DFT results

Formula & Symmetry & Method & Refractive indices for light polarised (across c) & Refractive indices for light polarised (along c) \\
\hline
AgInSnTe4 & I-4 & r2SCAN meta-GGA & 3.247 & 3.276 \\